O3-ScNaO2, at 600 kelvin; r2SCAN meta-GGA; phononic part of the thermal conductivity: 5.8 W/(m K); isotopically pure lattice thermal conductivity: 5.8 W/(m K); lattice contribution to the thermal conductivity with 100 nm grains: 4.9 W/(m K); thermal diffusivity of the lattice: 1.7 mm²/s; CV: 3.35 MJ/(m³ K); heat-capacity-weighted anharmonic linewidth (% of frequency): 4.0
GaGeAsS (P3m1), at 300 K; r2SCAN+rVV10; phononic part of the thermal conductivity: 20 W/(m K); isotopically pure lattice thermal conductivity: 21 W/(m K); lattice contribution to the thermal conductivity with 100 nm grains: 10 W/(m K); thermal diffusivity of the lattice: 12 mm²/s; CV: 1.64 MJ/(m³ K); heat-capacity-weighted anharmonic linewidth (% of frequency): 0.58